DFT results

We ran PET-MAD-S 1.6 (machine-learned potential) on tetragonal C6 Hf1 Nb3 Ta2 in P4mm, no. 99 and found that its ΔH<sub>f</sub> is -0.8 eV atom⁻¹. When monoclinic N2 S2 Y2 Zr1 in P2/m, no. 10 is calculated with r²SCAN+rVV10, the ΔH<sub>f</sub> is -2.2 eV atom⁻¹. When tetragonal As1 P1 Rh2 Ti2 in P-4m2, no. 115 is calculated with RPA@r²SCAN, the ΔH<sub>f</sub> is -0.9 eV atom⁻¹. When orthorhombic Al1 Zn3 Zr3 in Imm2, no. 44 is calculated with r2SCAN, the ΔH<sub>f</sub> is -0.4 eV atom⁻¹.